First-principles data

Within DFT-r2SCAN, C₄MoSc₂V in P6₃/mmc, #194 is found to have a unit cell volume (Z = 2) of 174.2 Å³ and a volume per atom of 10.89 Å³. C₁₃H₉FN₂O₄ in P2₁, #4 was studied in r2SCAN+rVV10, where its unit cell volume (58 atoms) equals 551.0 Å³. Within DFT (LDA), MgGe2Sn3O6 in P4mm is found to have a conventional cell volume of 187.6 Å³, a number of formula units Z of 1 and a volume per atom of 15.63 Å³. Within LAK, silver astatide in F4̄3m, #216 is found to have a unit cell volume (Z = 4) of 329.5 Å³ and a volume per atom of 41.19 Å³. double perovskite Cl₆Cs₂KTb was studied in PET-OMat-S (machine-learned potential), where its cell volume V equals 1466 Å³ and its number of atoms in the cell equals 40. CoH₃K in P6₃/mmc, #194 was studied in DFT-r2SCAN, where its unit cell volume (10 atoms) equals 123.3 Å³. Within DFT-PBEsol, CoNi₂PtSi₄ in Pm, #6 is found to have a unit cell volume (8 atoms) of 99.92 Å³. Br₂CsGaS in Pca2₁, #29 was studied in DFT-r2SCAN, where its unit-cell volume (20 atoms) equals 705.2 Å³. Te₃Y₄ in I4̄3d, #220 was studied in r2SCAN+rVV10, where its volume of the unit cell equals 751.5 Å³ and its number of formula units Z equals 4. Within DFT-r2SCAN, antiperovskite Cr₃NPt (remark: not the ground state; doubtful) is found to have a unit-cell volume (5 atoms) of 55.20 Å³. Al₂CdGeP₄ in I4̄, #82 was studied in DFT-r2SCAN, where its cell volume V equals 342.7 Å³ and its number of formula units Z equals 2. chromium(III) fluoride in I4₁32, #214 was studied in r2SCAN+U, where its conventional cell volume equals 585.3 Å³ and its number of formula units Z equals 8.